First-principles data

| Compound | Space group | Method | Remark | Result |
|---|---|---|---|---|
| Ga1 Mn1 Rh2 Ru1 Si1 | P3m1, No. 156 | r2SCAN | - | total spin moment per formula unit 0.00 μB |
| TiCl3 (titanium trichloride) | C2/c, No. 15 | r2SCAN+D3(BJ) | other calculations of this phase find no net moment | magnetic moment 1.0 μB/formula unit |
| BaO (barium oxide) | F-43m, No. 216 | r2SCAN | - | net moment 0.00 μB/formula unit |
| Ba3 In2 P4 | C2/c, No. 15 | HSEsol | - | net magnetic moment 0.00 μB per formula unit |
| Nd1 Te2 Tl1 | R-3m, No. 166 | r2SCAN+rVV10 | 4f moments left out | magnetic moment 0.00 μB/formula unit |
| Cu7Mn11O24 | P1 | r2SCAN | the magnetic order is undecided | net magnetic moment per f.u. 6.00 μ_B |
| Al2 Si1 Sr1 Zn1 | I4mm, No. 107 | r2SCAN | - | total magnetic moment per formula unit 0.00 μB |
| B1 Fe4 Y1 | P6/mmm, No. 191 | r2SCAN | - | net magnetic moment 8.39 μB per formula unit |
| Br4 Gd1 La3 O4 | P4mm, No. 99 | r2SCAN | - | net magnetic moment 0.00 μB per formula unit |
| Mg2 Sb4 Te5 | R-3m, No. 166 | PBE | - | magnetic moment per formula unit 0.00 μB |
| GdOCl (gadolinium oxychloride) | P4/nmm, No. 129 | LDA | other calculations of this phase find no net moment | total magnetic moment per formula unit 7.00 μB |
| Hg1 O6 Sb2 | P-31m, No. 162 | r2SCAN | - | total magnetic moment per formula unit 0.00 μB |
| Ba1 C2 N2 Ta1 Zr2 | R-3m, No. 166 | r2SCAN | - | net moment per formula unit 0.00 μB |
| Hg1 Pd1 | P4/nmm, No. 129 | r2SCAN | - | magnetic moment per formula unit 0.00 μB |
| Br2 Cs1 In1 | Cmcm, No. 63 | r2SCAN | - | magnetic moment 0.00 μB/formula unit |
| half-Heusler MnNiSb | - | PBEsol | - | magnetic moment per formula unit 4.00 μB |
| B2 NiMn | Pm-3m, No. 221 | WC | - | total magnetic moment 4.34 μB/formula unit |
| Be2 Ge1 P4 Pb1 | I-4, No. 82 | r2SCAN | - | total spin moment 0.00 μB per formula unit |
| Pr4Ni2InB6 | R-3m | r2SCAN | 4f moments left out | magnetic moment per formula unit 0.00 μB |
| Na1 O6 Sb2 Ta1 | P-31c, No. 163 | r2SCAN | - | total magnetic moment per formula unit 0.00 μB |
| Eu1 O2 Sr1 | P2/m, No. 10 | PBE | another spin order may be lower | magnetic moment per formula unit 6.99 μB |
| RbZn3GaS5 | C2 | r2SCAN | - | net magnetic moment 0.00 μB per formula unit |
| H4 In1 Rb1 | F-43m, No. 216 | r2SCAN | - | net magnetic moment per f.u. 0.00 μ_B |
| PbBiO2I (lead bismuth oxyiodide) | C2/m, No. 12 | HSE06 | - | magnetic moment per formula unit 0.00 μB |
| In1 Ir1 Sn1 | P4/nmm, No. 129 | r2SCAN | - | magnetic moment 0.00 μB per formula unit |
| Cu3Au-type ScIr3 | - | r2SCAN+rVV10 | - | magnetic moment per formula unit 0.00 μB |
| Hg1 Na6 Te3 | I4/mmm, No. 139 | r2SCAN+rVV10 | - | total spin moment 0.00 μB/formula unit |
| CoRh2Pt | I-4m2 | PBEsol | - | net moment per formula unit 2.24 μB |
| CsBaTa2O6F | P4/mmm | HSE06 | - | net magnetic moment 0.00 μB per formula unit |
| V2O2Te | I41md | LDA+U | another spin order may be lower | total magnetic moment 3.97 μB/formula unit |
| CoPd2AuSn4 | P2/m | r2SCAN | - | magnetic moment 0.00 μB per formula unit |
| Cr1 Cs1 F5 | Pnma, No. 62 | r2SCAN+rVV10 | - | total magnetic moment per formula unit 0.00 μB |